Computed values

Calculations on ThNbN3 [Pnma, orthorhombic] with GGA-PBE yield a calculated minimum direct band gap of 0.39 eV. Calculations on hexagonal MoP with phonons alone in PBEsol, at 300 K yield an electron mean free path λ (300 K) of 11.2 nm. With PBE0, we obtain for LiI [Fm-3m] (-2% uniaxial strain along [001]) a calculated min. direct gap of 6.159 eV. When unstrained LiI (Fm-3m) is measured, the band gap is 5.9 eV. Calculations on Bi2CuS3Cl [Cm, monoclinic] with vdW-DF3-opt2 yield a ρ of 5.77 g/cm3 and an energy relative to competing phases of 41 meV per atom.